HSE06+D3 gives Li2C2O4 (space group P21/c) a calculated VBM–CBM gap of 5.15 eV.
DFT-HSE06 predicts that delta-LiAlO2 has a calculated minimum direct band gap of 8.32 eV.
DFT-HSE06 predicts that hexagonal Sr4Cu3In2P5 (space group P-6m2) has a formation energy per atom of -0.86 eV atom⁻¹.
r2SCAN+D4 gives trigonal LuCuTe2 (space group P3m1) a calculated VBM–CBM gap of 0.86 eV.
MACE-MPA-0 (machine-learned potential) predicts that NaNGeO (space group R3m) has a volume per atom of 20.6 Å³/atom.
DFT-r2SCAN predicts that rocksalt BaO (P = 1.5 GPa) has a volume per atom of 20.9 Å³/atom.
DFT-r2SCAN predicts that tetragonal KPaO3 (space group P4/mbm) has a magnetic moment of 0.00 μB per atom.
DFT-r2SCAN gives tetragonal TaCo2Al (space group P4/mmm) a single-crystal elastic constant C13 of 151.6 GPa, a single-crystal elastic constant C33 of 347.9 GPa, a single-crystal elastic constant C44 of 128.7 GPa, a ν_H of 0.292, a speed of sound (longitudinal, polycrystalline) of 5.777 km/s and a polycrystalline shear wave velocity of 3.129 km/s.